Compound; Symmetry; Theory; Result
K4Co8Sn; C2/m; GGA-PBE; cell volume V (52 atoms) 1124 Å³
cubic NaRbSe; F-43m, no. 216; MACE-MPA-0 (machine-learned potential); cell volume V (12 atoms) 441.4 Å³
tetragonal BeBaCl4; I4_1/a, no. 88; r2SCAN+rVV10; cell volume V (Z = 4) 602.6 Å³
rhombohedral TaCuO3; R-3c, no. 167; r2SCAN+U; "cell volume V (hexagonal axes) 331.8 Å³; number of formula units Z 6"